Compound; Symmetry; Functional; Result
CsYMnSe3; #63; r2SCAN+rVV10; "electric field gradient (EFG) Vzz at cesium nuclei 5.74 ×10²¹ V/m²; (Vxx − Vyy)/Vzz at the Cs site 0.32; magnitude of the Cs quadrupole coupling constant 0.476 MHz; Cs NQR frequency ν_NQR (highest line) 0.101 MHz; electric field gradient (EFG) Vzz at yttrium nuclei 3.31 ×10²¹ V/m²; (Vxx − Vyy)/Vzz at the Y site 0.41"
VNiPt; Pmmn; DFT-r2SCAN; "electric field gradient (EFG) Vzz at vanadium nuclei 1.24 ×10²¹ V/m²; magnitude of the V quadrupole coupling constant 1.56 MHz; V NQR frequency ν_NQR (highest line) 0.333 MHz; electric field gradient (EFG) Vzz at nickel nuclei 1.94 ×10²¹ V/m²; (Vxx − Vyy)/Vzz at the Ni site 0.63"
C20O2I2F8; #14; r2SCAN+rVV10; "electric field gradient (EFG) Vzz at oxygen nuclei -17.9 ×10²¹ V/m²; (Vxx − Vyy)/Vzz at the O site 0.34; magnitude of the O quadrupole coupling constant 11.1 MHz; O NQR frequency ν_NQR (highest line) 3.26 MHz; electric field gradient (EFG) Vzz at iodine nuclei 122 ×10²¹ V/m²; (Vxx − Vyy)/Vzz at the I site 0.26"
Sc4SbPSe2; P2/m; DFT-r2SCAN; "electric field gradient (EFG) Vzz at antimony nuclei 1.46 ×10²¹ V/m²; (Vxx − Vyy)/Vzz at the Sb site 0.77; magnitude of the Sb quadrupole coupling constant 19.1 MHz; Sb NQR frequency ν_NQR (highest line) 5.25 MHz; electric field gradient (EFG) Vzz at phosphorus nuclei 0.29 ×10²¹ V/m²; (Vxx − Vyy)/Vzz at the P site 0.88"
NaTlCd2O4; #139; DFT-r2SCAN; "electric field gradient (EFG) Vzz at sodium nuclei 1.14 ×10²¹ V/m²; (Vxx − Vyy)/Vzz at the Na site 0.00; magnitude of the Na quadrupole coupling constant 2.86 MHz; Na NQR frequency ν_NQR (highest line) 1.43 MHz; electric field gradient (EFG) Vzz at thallium nuclei -20.8 ×10²¹ V/m²; (Vxx − Vyy)/Vzz at the Tl site 0.00"
K4HfSb2F14; #2; DFT-r2SCAN; "electric field gradient (EFG) Vzz at hafnium nuclei -3.77 ×10²¹ V/m²; (Vxx − Vyy)/Vzz at the Hf site 0.67; magnitude of the Hf quadrupole coupling constant 307 MHz; Hf NQR frequency ν_NQR (highest line) 62.7 MHz; electric field gradient (EFG) Vzz at antimony nuclei -33.9 ×10²¹ V/m²; (Vxx − Vyy)/Vzz at the Sb site 0.35"
K2SiSeS2; #12; r2SCAN+rVV10; "electric field gradient (EFG) Vzz at silicon nuclei -3.17 ×10²¹ V/m²; (Vxx − Vyy)/Vzz at the Si site 0.71; electric field gradient (EFG) Vzz at selenium nuclei 28.9 ×10²¹ V/m²; (Vxx − Vyy)/Vzz at the Se site 0.17"
Cs3K2TcO6; C2/m; DFT-r2SCAN; "electric field gradient (EFG) Vzz at potassium nuclei 4.02 ×10²¹ V/m²; (Vxx − Vyy)/Vzz at the K site 0.13; magnitude of the K quadrupole coupling constant 5.86 MHz; K NQR frequency ν_NQR (highest line) 2.94 MHz; electric field gradient (EFG) Vzz at technetium nuclei 2.24 ×10²¹ V/m²; (Vxx − Vyy)/Vzz at the Tc site 0.32"
La2NiSi3; #69; DFT-r2SCAN; "electric field gradient (EFG) Vzz at nickel nuclei 3.09 ×10²¹ V/m²; (Vxx − Vyy)/Vzz at the Ni site 0.03; magnitude of the Ni quadrupole coupling constant 12.1 MHz; Ni NQR frequency ν_NQR (highest line) 6.06 MHz"
(N2H6)(BF4)2; #2; r2SCAN+rVV10; "electric field gradient (EFG) Vzz at boron nuclei -0.22 ×10²¹ V/m²; (Vxx − Vyy)/Vzz at the B site 0.94; magnitude of the B quadrupole coupling constant 0.215 MHz; B NQR frequency ν_NQR (highest line) 0.122 MHz; electric field gradient (EFG) Vzz at nitrogen nuclei 8.32 ×10²¹ V/m²; (Vxx − Vyy)/Vzz at the N site 0.05"
Zr3Co; I-42m; DFT-r2SCAN; "electric field gradient (EFG) Vzz at cobalt nuclei 4.61 ×10²¹ V/m²; (Vxx − Vyy)/Vzz at the Co site 0.93; magnitude of the Co quadrupole coupling constant 46.8 MHz; Co NQR frequency ν_NQR (highest line) 9.08 MHz"
Tl2CuHgCl5; #36; r2SCAN+rVV10; "electric field gradient (EFG) Vzz at copper nuclei 6.41 ×10²¹ V/m²; (Vxx − Vyy)/Vzz at the Cu site 0.22; magnitude of the Cu quadrupole coupling constant 34.1 MHz; Cu NQR frequency ν_NQR (highest line) 17.2 MHz"
SrCu4Ag8; #139; DFT-r2SCAN; "electric field gradient (EFG) Vzz at copper nuclei 3.12 ×10²¹ V/m²; (Vxx − Vyy)/Vzz at the Cu site 0.79; magnitude of the Cu quadrupole coupling constant 16.6 MHz; Cu NQR frequency ν_NQR (highest line) 9.11 MHz"
Ag3MnS4; #121; DFT-r2SCAN; "electric field gradient (EFG) Vzz at manganese nuclei 0.84 ×10²¹ V/m²; (Vxx − Vyy)/Vzz at the Mn site 0.00; magnitude of the Mn quadrupole coupling constant 6.72 MHz; Mn NQR frequency ν_NQR (highest line) 2.02 MHz; electric field gradient (EFG) Vzz at sulfur nuclei 3.59 ×10²¹ V/m²; (Vxx − Vyy)/Vzz at the S site 0.20"
Cs2Sc2TiS6; #12; r2SCAN+rVV10; "electric field gradient (EFG) Vzz at cesium nuclei -16.4 ×10²¹ V/m²; (Vxx − Vyy)/Vzz at the Cs site 0.04; magnitude of the Cs quadrupole coupling constant 1.36 MHz; Cs NQR frequency ν_NQR (highest line) 0.292 MHz; electric field gradient (EFG) Vzz at scandium nuclei 0.22 ×10²¹ V/m²; (Vxx − Vyy)/Vzz at the Sc site 0.53"
VFe6Al5; #12; DFT-r2SCAN; "electric field gradient (EFG) Vzz at vanadium nuclei 0.85 ×10²¹ V/m²; (Vxx − Vyy)/Vzz at the V site 0.99; magnitude of the V quadrupole coupling constant 1.07 MHz; V NQR frequency ν_NQR (highest line) 0.205 MHz"